{"compound": "rutile tantalum dioxide", "space_group": "#136", "method": "r2SCAN, for the best-conducting or the mean polarisation", "energy of the lowest-lying plasmon mode for the most conducting or the mean polarization [eV]": 3.44}
{"compound": "Zr5Sn3O", "space_group": "#193", "method": "r2SCAN, for the best-conducting or the mean polarisation", "remark": "above a zero of ε1 at 1.12 eV that is too damped to count", "energy of the lowest-lying plasmon mode for the most conducting or the mean polarization [eV]": 16.17}
{"compound": "K4NbO4", "space_group": "#114", "system": "wavelength: 633, thickness: 10", "method": "r2SCAN, for the best-conducting or the mean polarisation", "energy of the lowest-lying plasmon mode for the most conducting or the mean polarization [eV]": 1.37, "ħω at interband Im ε = 1 (best-conducting or mean polarization) [eV]": 5.77}
{"compound": "A15 triniobium aluminide", "space_group": "#223", "method": "r2SCAN, for the best-conducting or the mean polarisation", "remark": "above a zero of ε1 at 1.69 eV that is too damped to count", "energy of the lowest-lying plasmon mode for the most conducting or the mean polarization [eV]": 19.22}
{"compound": "Th2IrBr2", "space_group": "#166", "method": "r2SCAN, for the best-conducting or the mean polarisation", "remark": "above a zero of ε1 at 0.71 eV that is too damped to count", "energy of the lowest-lying plasmon mode for the most conducting or the mean polarization [eV]": 4.29}
{"compound": "PtAuTe4", "space_group": "#10", "method": "r2SCAN+rVV10, for the best-conducting or the mean polarisation", "energy of the lowest-lying plasmon mode for the most conducting or the mean polarization [eV]": 18.12}
{"compound": "Sr2PtZn3", "space_group": "#69", "method": "r2SCAN, for the best-conducting or the mean polarisation", "energy of the lowest-lying plasmon mode for the most conducting or the mean polarization [eV]": 6.83}
{"compound": "Sr2Pt7AlAs3", "space_group": "#119", "method": "r2SCAN, for the best-conducting or the mean polarisation", "remark": "above a zero of ε1 at 1.33 eV that is too damped to count", "energy of the lowest-lying plasmon mode for the most conducting or the mean polarization [eV]": 15.16}
{"compound": "Fe13Ga3", "space_group": "Pm-3m", "method": "r2SCAN, for the best-conducting or the mean polarisation", "remark": "above a zero of ε1 at 5.72 eV that is too damped to count", "energy of the lowest-lying plasmon mode for the most conducting or the mean polarization [eV]": 16.11}